{"compound": "NiGa on GaN (0001)", "method": "r²SCAN", "areal energy density of the interface [J/m^2]": 1.19}
{"compound": "MoPt2Si3 on Ge (110)", "method": "r²SCAN", "areal energy density of the interface [J/m^2]": 0.77}
{"compound": "Rh2Si on 4H-SiC (000-1)", "method": "r²SCAN", "areal energy density of the interface [J/m^2]": 1.31}
{"compound": "Ni2Si on F-terminated diamond (100)", "method": "r²SCAN", "areal energy density of the interface [J/m^2]": -2.23}
{"compound": "Pb on AlN (0001)", "method": "r²SCAN", "areal energy density of the interface [J/m^2]": 2.00}
{"compound": "TaGe2 on β-Ga2O3(-201)", "method": "r²SCAN", "areal energy density of the interface [J/m^2]": 0.72}
{"compound": "Zr2Ag on InGaAs2 (001)", "method": "r²SCAN", "areal energy density of the interface [J/m^2]": -0.82}
{"compound": "Mg on SiGe (100)", "method": "r²SCAN", "areal energy density of the interface [J/m^2]": 0.414}
{"compound": "Yb on BeTe (001)", "method": "r²SCAN", "areal energy density of the interface [J/m^2]": -2.12}